Within MPB, on r²SCAN+rVV10 with the gap of HSE06, Mg3In2S6 (No. 146) is found to have a smallest centre-to-centre separation of a waveguide pair at λ = 1310 nm of 1841 nm.